Task: estimate the r2SCAN+rVV10, from the optical spectrum result for In3Se4 (R-3m).
Answer: ħω_p (Drude) 3.38 eV

Task: estimate the r2SCAN, from the optical spectrum result for Cl₂Sr₂Te₅ (P2₁/c, No. 14).
Answer: ħω_p (Drude) 5.56 eV

Task: estimate the r2SCAN, from the optical spectrum result for PdZn2 (Cmm2).
Answer: ħω_p (Drude) 3.61 eV

Q: What does PBEsol, from the optical spectrum give for MgO₈Ti₄ (F4̄3m, No. 216) (wavelength: 633, thickness: 10)?
A: The ħω_p (Drude) is 2.51 eV.

Q: What does PBEsol, from the optical spectrum give for Ti3Al (P63/mmc) (wavelength: 633, thickness: 10)?
A: The ħω_p (Drude) is 2.11 eV.